Calculated properties

We ran r2SCAN+rVV10 with HSE06 band edges on β-Ta2N (10-10) on a tetragonal SnO2 (100) substrate, coincidence cell 2 (remark: this method failed a lab check: a barrier's change between two metals on one substrate) and found that its n-type barrier height is -0.447 eV and its p-type barrier height is 3.30 eV.